Simulation summary

Within HSE06, the (112̄0) surface plane of Ti₂PBi (#194) (5.4 Å film) is found to have a work function φ of 4.36 eV.
Within r²SCAN, the (001) surface plane of HoMn₂Ge₂ (#139) (terminated by a half-occupied layer of Ho over Ge and 2 Mn) is found to have a work function φ of 3.23 eV.
The (010) surface plane of Ca₂Cu₂Ga (#15) (5.6 Å film) was studied in GGA-PBEsol, where its work function φ equals 2.93 eV.
The (110) surface plane of MgScAu₂ (#225) (14.0 Å film) was studied in GGA-PBEsol, where its work function φ equals 3.87 eV.